{"compound": "CdZn15O16", "space_group": "Cm", "method": "B3LYP", "magnetic moment per formula unit [μB]": 0.00}
{"compound": "AgLaOTe", "space_group": "P4/nmm, tetragonal", "method": "DFT-PBE", "total magnetic moment per formula unit [μB]": 0.00}
{"compound": "CPNCl2", "space_group": "P2_1/m, monoclinic", "method": "r²SCAN+D4", "magnetic moment [μB per formula unit]": 0.00}
{"compound": "Sc3Ni3Ga2Si", "space_group": "P-62m, hexagonal", "method": "DFT-r2SCAN", "net magnetic moment [μB per formula unit]": 0.00}